DFT results

Formula & Space group & Theory & Unit cell volume (Z = 1) [Å³] & Volume per atom [Å³] \\
\hline
Al3 As1 P1 Sb1 & P3m1 & DFT (PBEsol) & 146.2 & 24.37 \\